Ge1 S1 Sn1 Te1 in R3m, #160 by HSE06 with spin-orbit coupling => linear-in-k spin-splitting parameter of the conduction band edge from HSE06 0.98 eV Å, HSE06 overall share of conduction-band-edge spins along a single axis 39 %, HSE06+SOC band gap indirectness (E_dir − E_g) 0.14 eV, HSE06-calculated overall uniaxial share of spin polarisation at the valence band edge 50 %, valley splitting Δ_v of the valence band edge at the HSE06 level 0.000 meV, proportion of Rashba-type spin texture at the CB edge calculated with HSE06 78 %